At the r²SCAN level, Hg₂Pr in No. 191 shows a volume of the unit cell of 77.34 Å³ and a number of atoms in the cell of 3.
At the r²SCAN level, N₁₃Ta₈ in No. 6 shows a unit cell volume (Z = 3) of 815.8 Å³.
According to LDA, AlInGa2PSb3 in Pm has a conventional cell volume (8 atoms) of 217.4 Å³.
At the MS2 level, diamond-cubic Ge shows a unit cell volume of 182.7 Å³ and a number of atoms in the cell of 8.